rhombohedral Mg12Zn3AlSe16(01-12) slab (R3m) / DFT (r2SCAN) (remark: may be polar) / surface formation energy 0.53 J/m²
orthorhombic Y4BiS2(1 3 0) slab (Cmcm) / r²SCAN+rVV10 / surface formation energy 0.93 J/m²
hexagonal Na2S(0001) slab (P6_3/mmc) / DFT (r2SCAN) (remark: may be polar) / surface formation energy 0.71 J/m²
hexagonal SrAu2In(10-10) slab (P6_3/mmc), d_slab = 12.4 Å / MACE-MPA-0 (machine-learned potential) / surface formation energy 0.70 J/m²
monoclinic As4Se4(1 0 0) slab (P2_1/c) / r²SCAN+rVV10 / surface formation energy 0.19 J/m²
monoclinic Y5ZrN6(0 1 0) slab (C2/m), d_slab = 10.2 Å / DFT (PBEsol) / surface formation energy 2.19 J/m²
cubic Ba2HfTiO6(2 1 0) slab (Fm-3m) / DFT (r2SCAN) / surface formation energy 1.29 J/m²
orthorhombic V5B6(1 5 1) slab (Cmmm) / DFT (r2SCAN) / surface formation energy 3.48 J/m²